At the HSE level, tetragonal MgAl2GeN4 (I-4) shows a theoretical minimum direct band gap of 4.457 eV.
According to M05-2X, triclinic C10H6S2 (P-1) (at 2 GPa) has a theoretical minimum direct band gap of 5.468 eV.
At the r²SCAN+D3(BJ)-ATM level, rhombohedral Ba3Sc4O9 (R-3) shows a theoretical minimum direct band gap of 4.226 eV.
According to HSEsol, a sheet of BiInSb2Se6 (Cm) (2 layers) has a theoretical minimum direct band gap of 1.212 eV and a directional harmonic mean hole mass ⟨1/mh*⟩⁻¹ of 0.789 m_0.
According to LDA, triclinic C28H12F4N4O2S2 (P-1) (at 1 GPa) has a theoretical minimum direct band gap of 0.281 eV.
At the GW (G0W0 from PBE) level, cubic thallium hexachlorostannate (Tl2SnCl6) (Fm-3m) shows a theoretical minimum direct band gap of 4.254 eV.
At the HSE level, chalcopyrite-type zinc tin antimonide (+3% uniaxial strain along [100], other dimensions held) shows a theoretical minimum direct band gap of 0.280 eV, a strain energy of 6.467 meV per atom and an axial stress under uniaxial loading (tensile positive) of 2.322 GPa. As measured, unstrained ZnSnSb2 (chalcopyrite, I-42d) has a band gap of 0.4 eV.
At the HSE level, tetragonal mercury(II) selenide (HgSe) (P42/mnm) (on the lattice of HgS) shows a theoretical minimum direct band gap of 0.185 eV. In the lab, unstrained HgSe (F-43m) shows a band gap of 0.0 eV (zero-gap material).
At the HSE level, orthorhombic ZrSnS2Se2 (Imm2) shows a theoretical minimum direct band gap of 0.716 eV.
At the GW (G0W0 from HSE06) level, trigonal GaAl5SbAs5 (P3m1) (-3% biaxial strain in the (0001) plane) shows a theoretical minimum direct band gap of 1.538 eV.
At the B1WC level, monoclinic Si2H7NS (Cc) shows a theoretical minimum direct band gap of 4.049 eV.
According to GW (G0W0 from r²SCAN), tetragonal Cs2SnCl4I2 (I4/mmm) has a theoretical minimum direct band gap of 3.598 eV and a median energy of optical transitions of 10.47 eV.
At the HSE12s level, cubic CsRb2P (Fm-3m) shows a theoretical minimum direct band gap of 1.683 eV, a directional harmonic mean hole mass ⟨1/mh*⟩⁻¹ of 0.939 m_0, a modulus of rigidity (Hill average) of 6.71 GPa, a VRH Young's modulus of 17.60 GPa, a c11 of 20.58 GPa and a c12 of 13.15 GPa.
At the WC level, InSnF5 (Immm) shows a theoretical minimum direct band gap of 2.980 eV.
At the HSE level, rhombohedral MgCdZn2Te4 (R3m) shows a theoretical minimum direct band gap of 1.859 eV.
According to revM11, monoclinic KNaTl2I4 (P2/m) (+3% uniaxial strain along [100]) has a theoretical minimum direct band gap of 7.648 eV.